Calculated properties

- Mg3ZnSe4 in Amm2: PBEsol cell volume V 421.3 Å³, number of formula units Z 2
- K2BaTa2O7 in I4/mmm: LDA unit cell volume (24 atoms) 338.1 Å³, volume per atom 14.09 Å³
- alpha-arsenic: PET-OMat-S+D3(BJ) (machine-learned potential) unit-cell volume (hexagonal axes) 126.8 Å³, number of atoms in the cell 6
- BaNbTcO7 in No. 148: r2SCAN unit cell volume (hexagonal axes, 60 atoms) 927.0 Å³, volume per atom 15.45 Å³